Computed values

Within SevenNet-l3i5 (machine-learned potential), AuPbAs (space group P3m1, trigonal) is found to have a frequency of the lowest Γ-point optical mode (negative values denote imaginary frequencies) of 44.59 cm-1. PtSiP2 (space group P-4m2, tetragonal) was studied in PET-OMat-S (machine-learned potential), where its frequency of the lowest Γ-point optical mode (negative values denote imaginary frequencies) equals 107.1 cm-1. Within SevenNet-0 (machine-learned potential), Pb3TeO4I2 (space group Amm2, orthorhombic) is found to have a frequency of the lowest Γ-point optical mode (negative values denote imaginary frequencies) of 37.80 cm-1. Within r2SCAN, ZnTiO3 (space group Cmc21) (+1.5% uniaxial strain along [010]) is found to have a frequency of the lowest Γ-point optical mode (negative values denote imaginary frequencies) of 31.78 cm-1, a mean high-frequency relative permittivity of 5.488 and a n_avg (long-wavelength limit, mean over directions) of 2.343.